DFT (r2SCAN) predicts that Sr₁₂Ag₅In in Immm has a partial DOS of Sr 4d states at EF per eV and Sr atom of 0.64, a partial DOS of Ag 4d states at EF per eV and Ag atom of 0.018, a partial DOS of In 5s states at EF per eV and In atom of 0.004 and a partial DOS of In 5p states at EF per eV and In atom of 0.92.
DFT (r2SCAN) gives Lu5Ga3 in P63/mcm a partial DOS of Lu 5d states at EF per eV and Lu atom of 1.16, a partial DOS of Lu 4f states at EF per eV and Lu atom of 0.005, a partial DOS of Ga 4s states at EF per eV and Ga atom of 0.021 and a partial DOS of Ga 4p states at EF per eV and Ga atom of 0.84.
DFT (r2SCAN) predicts that YIr₂Ge₂ in P4/nmm has a partial DOS of Y 4d states at EF per eV and Y atom of 0.64, a partial DOS of Ir 5d states at EF per eV and Ir atom of 0.39, a partial DOS of Ge 4s states at EF per eV and Ge atom of 0.031 and a partial DOS of Ge 4p states at EF per eV and Ge atom of 0.31.
r2SCAN+U gives Sr₃NiFe₂O₉ in P3̄m1 a partial DOS of Sr 4d states at EF per eV and Sr atom of 0.013, a partial DOS of Ni 3d states at EF per eV and Ni atom of 0.065, a partial DOS of Fe 3d states at EF per eV and Fe atom of 0.064 and a partial DOS of O 2p states at EF per eV and O atom of 0.34.
DFT (r2SCAN) predicts that CuPd2Se2 in Ibam has a partial DOS of Cu 3d states at EF per eV and Cu atom of 0.28, a partial DOS of Pd 4d states at EF per eV and Pd atom of 0.86 and a partial DOS of Se 4p states at EF per eV and Se atom of 0.89.
DFT (r2SCAN) predicts that Pd₂PtZn₄ in Cmmm has a partial DOS of Pd 4d states at EF per eV and Pd atom of 0.16, a partial DOS of Pt 5d states at EF per eV and Pt atom of 0.20 and a partial DOS of Zn 3d states at EF per eV and Zn atom of 0.007.
DFT (r2SCAN) gives Ca₂Pd₃InGa₄ in P4̄m2 a partial DOS of Ca 3d states at EF per eV and Ca atom of 0.40, a partial DOS of Pd 4d states at EF per eV and Pd atom of 0.25, a partial DOS of In 5s states at EF per eV and In atom of 0.039, a partial DOS of In 5p states at EF per eV and In atom of 0.29, a partial DOS of Ga 4s states at EF per eV and Ga atom of 0.057 and a partial DOS of Ga 4p states at EF per eV and Ga atom of 0.55.
DFT (r2SCAN) predicts that MgAg₂In in P6₃/mmc has a partial DOS of Ag 4d states at EF per eV and Ag atom of 0.039, a partial DOS of In 5s states at EF per eV and In atom of 0.064 and a partial DOS of In 5p states at EF per eV and In atom of 0.54.
DFT (r2SCAN) predicts that YZnGa₅ in P4/mmm has a partial DOS of Y 4d states at EF per eV and Y atom of 0.31, a partial DOS of Zn 3d states at EF per eV and Zn atom of 0.020, a partial DOS of Ga 4s states at EF per eV and Ga atom of 0.087 and a partial DOS of Ga 4p states at EF per eV and Ga atom of 0.24.
DFT (r2SCAN) gives Y₂AcS₄ in Cmcm a partial DOS of Y 4d states at EF per eV and Y atom of 0.55, a partial DOS of Ac 6d states at EF per eV and Ac atom of 0.33, a partial DOS of Ac 5f states at EF per eV and Ac atom of 0.090 and a partial DOS of S 3p states at EF per eV and S atom of 0.039.
DFT (r2SCAN) predicts that Nb in Im3̄m has a partial DOS of Nb 4d states at EF per eV and Nb atom of 1.22.
DFT (r2SCAN) gives NbNiP₈ in P3̄1c a partial DOS of Nb 4d states at EF per eV and Nb atom of 0.93, a partial DOS of Ni 3d states at EF per eV and Ni atom of 0.17 and a partial DOS of P 3p states at EF per eV and P atom of 0.14.
DFT (r2SCAN) gives LaCoRuP₂ in I4̄m2 a partial DOS of La 5d states at EF per eV and La atom of 0.51, a partial DOS of La 4f states at EF per eV and La atom of 0.11, a partial DOS of Co 3d states at EF per eV and Co atom of 0.39, a partial DOS of Ru 4d states at EF per eV and Ru atom of 0.31 and a partial DOS of P 3p states at EF per eV and P atom of 0.16.
DFT (r2SCAN) gives SrZrTiIr₂ in I4̄m2 a partial DOS of Sr 4d states at EF per eV and Sr atom of 0.55, a partial DOS of Zr 4d states at EF per eV and Zr atom of 0.97, a partial DOS of Ti 3d states at EF per eV and Ti atom of 1.48 and a partial DOS of Ir 5d states at EF per eV and Ir atom of 0.21.
DFT (r2SCAN) predicts that Y6SiAs2S3 in C2/m has a partial DOS of Y 4d states at EF per eV and Y atom of 0.41, a partial DOS of Si 3p states at EF per eV and Si atom of 0.12, a partial DOS of As 4s states at EF per eV and As atom of 0.002, a partial DOS of As 4p states at EF per eV and As atom of 0.075 and a partial DOS of S 3p states at EF per eV and S atom of 0.054.
DFT (r2SCAN) predicts that ZrPd₂Zn in Pmmn has a partial DOS of Zr 4d states at EF per eV and Zr atom of 0.98, a partial DOS of Pd 4d states at EF per eV and Pd atom of 0.21 and a partial DOS of Zn 3d states at EF per eV and Zn atom of 0.012.